{"formula": "rhombohedral Ca2PdIn", "sg": "R3m, no. 160", "xc": "r2SCAN+rVV10", "Bader volume averaged over Ca sites [Å3]": 16.6, "Bader volume averaged over Pd sites [Å3]": 34.2, "Bader volume averaged over In sites [Å3]": 36.2}
{"formula": "triclinic C13H10FNO", "sg": "P-1, no. 2", "xc": "r2SCAN+rVV10", "Bader volume averaged over C sites [Å3]": 10.0, "Bader volume averaged over H sites [Å3]": 5.7, "Bader volume averaged over O sites [Å3]": 17.9, "Bader volume averaged over N sites [Å3]": 13.7, "Bader volume averaged over F sites [Å3]": 15.6}